* trigonal MgNi₃Ag₂ (space group P3̄m1, no. 164): EAM (force field) lowest zone-center optical phonon frequency (negative if imaginary) 49.46 1/cm